First-principles data

We ran r²SCAN on Nb₈O₃(PO₄)(P₂O₇)₇ in P1 and found that its total spin moment is 3.00 μB per formula unit.

We ran r2SCAN+rVV10 on Sb₄Se₃S₃ in Pmc2₁ and found that its magnetic moment per formula unit is 0.00 μB.

When intermetallic Mn₃Pd₄ in C2/m is calculated with PBEsol+SOC (remark: not the ground state), the magnetic moment is 13.24 μB/formula unit.

We ran r²SCAN on KCdSb (potassium cadmium antimonide) in P4/nmm and found that its net magnetic moment is 0.00 μB/formula unit.

When intermetallic LiZnIn in Pmma is calculated with r²SCAN, the net magnetic moment is 0.00 μB/formula unit.

When CsCl-type TiCo is calculated with LDA, the net magnetic moment is 0.00 μB/formula unit.

We ran r²SCAN on RuSiP₃ in P3̄1c and found that its magnetic moment is 0.00 μB/formula unit.

We ran r²SCAN on CeZr₇O₁₆ (cerium zirconium oxide) in P4̄m2 and found that its magnetic moment is 0.00 μB per formula unit.

We ran rev-vdW-DF2 on brownmillerite dicalcium ferrite (remark: in its own antiferromagnetic order) and found that its magnetic moment is 0.00 μB per formula unit.

When L10 FeAu is calculated with r²SCAN, the total magnetic moment is 3.1 μB per formula unit.

When FeNiB₂ (iron nickel boride) in Pmc2₁ is calculated with r²SCAN, the net moment per formula unit is 0.00 μB.

When ZnBeSi2N4 in Pc is calculated with r²SCAN, the net magnetic moment is 0.00 μB per formula unit.